{"compound": "HfMnAs2", "space_group": "P-6m2", "method": "r2SCAN", "⟨q_Bader⟩(Hf) [e]": 1.71, "⟨q_Bader⟩(Mn) [e]": 0.95, "⟨q_Bader⟩(As) [e]": -1.33}
{"compound": "Al2Au3Sr3", "space_group": "P21/m", "system": "Ag on the Au site (8-fold site), 1 in every 12 substituted", "method": "r2SCAN", "unit cell dimension a [angstrom]": 4.581, "lattice constant b [angstrom]": 15.26, "unit-cell edge length c [angstrom]": 6.359, "avg. dopant–NN distance (2 neighbors) [angstrom]": 2.858, "per-atom volume change ΔV/V_0 [%]": 0.636}
{"compound": "Sr2RuPdN", "space_group": "P4/mmm", "method": "r2SCAN", "Fermi-level density of states [per eV per atom]": 0.58}
{"compound": "ordered ZnTe0.75Se0.25", "space_group": "P-43m", "method": "r2SCAN", "remark": "signs depend on the cell's orientation", "SHG coefficient d14 [pm/V]": -43.7}
{"compound": "CoO6Sr2W (01-2)", "space_group": "P-1", "system": "O termination above O", "method": "r2SCAN+U", "surface energy σ [J/m2]": 1.10}
{"compound": "Hf2S3Te", "space_group": "Pm", "system": "sheet, 1 layer", "method": "r2SCAN+D3(BJ)", "cleaving energy [J/m2]": 0.30}
{"compound": "La2Ni3CuGa4", "space_group": "P-4m2", "method": "r2SCAN", "remark": "elastically unstable", "elastic stiffness C11 [GPa]": 166, "elastic stiffness C12 [GPa]": 55.5, "elastic stiffness C13 [GPa]": 90.2, "elastic stiffness C33 [GPa]": 131, "elastic stiffness C44 [GPa]": 13.2, "elastic stiffness C66 [GPa]": -0.9}
{"compound": "MnTiV", "space_group": "Amm2", "method": "r2SCAN", "ρλ along the worst axis [×10⁻¹⁶ Ω m²]": 28.1, "charge-current spin polarization P_j [%]": -1}
{"compound": "Mg2O3Zn", "space_group": "P-3m1", "system": "Li on the Mg site", "method": "r2SCAN with HSE06 band edges", "remark": "further charges may be stable", "(0/1−) charge transition level above the VBM [eV]": 1.00, "(0/1−) charge transition level below the CBM [eV]": 3.97}
{"compound": "C8H8Br2CdN2S2", "space_group": "P-1", "method": "r2SCAN+rVV10", "modulus of rigidity (G) [GPa]": 6.4, "E-modulus [GPa]": 16.6, "Poisson coefficient": 0.30, "volumetric mass density [g/cm³]": 2.56, "B [GPa]": 12.9, "universal anisotropy": 5.5}
{"compound": "Cl4OOsTl", "space_group": "C2/m", "system": "atomically thin sheet, 1L nanosheet", "method": "rVV10", "cleaving energy [J/m2]": 0.35}
{"compound": "CuAl2O4", "space_group": "Cm", "system": "at 600 K", "method": "r2SCAN", "phonon thermal conductivity along the a axis [W/m·K]": 2.8, "lattice thermal conductivity along the b axis [W/m·K]": 2.8, "lattice thermal conductivity κ_l in the c direction [W/m·K]": 2.5}